DFT results

| formula | space group | theory | E_above_hull [meV/atom] | E_coh [eV/atom] | DOS at E_F [per eV per atom] | band value of the electronic specific heat coefficient [mJ/(mol K²)] | ρ_calc [g/cm3] | formation energy per atom including spin-orbit coupling [eV/atom] |
|---|---|---|---|---|---|---|---|---|
| La2Y4Sb3N2 | I4/mmm | r2SCAN+rVV10 | 85 | 5.46 | 0.52 | 13.4 | 6.08 | -1.483 |
| Cr2 V2 W1 | Cmcm, #63 | r²SCAN | 67 | 4.83 | 0.74 | 8.70 | 9.85 | 0.034 |